{"compound": "Ca2Cu3Si2", "space_group": "C2/m", "method": "r²SCAN", "mean Bader basin volume (Ca) [Å³]": 14.3, "mean Bader basin volume (Cu) [Å³]": 17.8, "mean Bader basin volume (Si) [Å³]": 20.9}
{"compound": "Fr4PuO5", "space_group": "I4", "method": "r²SCAN+rVV10", "hole mass (along c) [m_e]": 35}